compound & symmetry & theory & remark & magnetic moment [μB/formula unit] \\
\hline
Gd1 Pd5 & Cmmm, #65 & r²SCAN & the magnetic order is undecided & 7.01 \\
YAgS2 & R-3m & r²SCAN & - & 0.00 \\
KAlF4 & P4/mbm & r2SCAN+rVV10 & - & 0.00 \\
Ag1 Pt2 Ti1 & P4/mmm, #123 & GGA-PBE & another spin order may be lower & 0.71 \\
Al3 Ga1 O6 & R$\bar{3}$, #148 & r2SCANh & - & 0.00 \\
Cr1 Ir5 & Cmmm, #65 & r²SCAN & - & 1.06 \\
Mn3 Ni1 O7 & R$\bar{3}$, #148 & PBE+U & another spin order may be lower & 7.00 \\
β-pyrochlore CsW$_2$O$_6$ & - & r²SCAN & - & 1.00 \\
Mn1 Ni1 O6 Tl2 & Fm$\bar{3}$m, #225 & GGA-PBE & - & 3.79 \\
Hf2 N1 Zr1 & Cmmm, #65 & r²SCAN & - & 0.00 \\
La3 Mn1 N3 & Cmcm, #63 & r²SCAN & - & 0.00 \\
diaspore (AlO(OH)) & - & r²SCAN & - & 0.00 \\
Ca2NiCoO6 & I4/m & r2SCAN+U & - & 3.0 \\
MgNi2Sb & Fm-3m & r²SCAN & - & 0.00 \\
S2 V1 & P$\bar{6}$m2, #187 & HSE06+D3(BJ) & other calculations of this phase find no net moment & 1.00 \\
Br9 Na3 Sb2 & C2, #5 & r2SCAN+rVV10 & - & 0.00 \\
UV2O6 & C2/m & r²SCAN & another spin order may be lower & 4.00 \\
F2 Li1 O2 P1 & C2/m, #12 & r²SCAN & - & 0.00 \\
Ag1 Pd1 Y2 & Fm$\bar{3}$m, #225 & r²SCAN & - & 0.00 \\
Sc2MnRh3 & Cmmm & HSE06 & - & 4.59 \\
MoCo5 & Cmmm & BEEF-vdW & another spin order may be lower & 5.15 \\
B1 C4 Cu1 N4 & P$\bar{4}$3m, #215 & r²SCAN & - & 0.00 \\
Cu4 La1 Y2 & Immm, #71 & r²SCAN & - & 0.00 \\
Rb2Pt3Te4 & Fmmm & r2SCAN+rVV10 & - & 0.00 \\
Ba1 Co1 Ge2 Rh1 & I$\bar{4}$m2, #119 & r²SCAN & - & 0.00 \\
Ge2 O6 Ti1 & P$\bar{3}$1m, #162 & r²SCAN & - & 0.00 \\
Mn2Cu3 & C2/m & TPSS & another spin order may be lower & 6.73 \\
Mg2Co5SiB2 & P4/mbm & r²SCAN & - & 0.00 \\
Au1 Pd1 S2 & R$\bar{3}$m, #166 & r²SCAN & - & 0.00 \\
Fe1 Mn1 S2 & P$\bar{4}$m2, #115 & rev-vdW-DF2 & doubtful & 1.18 \\
Ni2 O3 & R$\bar{3}$, #148 & r²SCAN & - & 0.00 \\
Ir3 S8 & R$\bar{3}$, #148 & r²SCAN & - & 0.00 \\